Simulation summary

monoclinic NdS₂(100) on top of cubic BaSnO₃(100) by r2SCAN+rVV10 -> separation work 2.12 J/m², shortest distance across the interface 2.46 Å, interface dipole potential step ΔV 2.16 eV
F-43m CdSe(110) on Fm-3m GeTe(100) by r2SCAN+rVV10 -> separation work 0.47 J/m², shortest distance across the interface 2.71 Å, interface dipole potential step ΔV 0.34 eV
hexagonal WS₂(0001) on top of tetragonal InGaP₂(112) [zincblende (110)] by r2SCAN+rVV10 -> separation work 0.26 J/m², shortest distance across the interface 3.35 Å, interface dipole potential step ΔV -0.03 eV
tetragonal Ta₂Se(001) on top of tetragonal TiAl₃(001) by r2SCAN+rVV10 -> separation work 1.22 J/m², shortest distance across the interface 2.46 Å, work function difference (film minus the substrate) -0.537 eV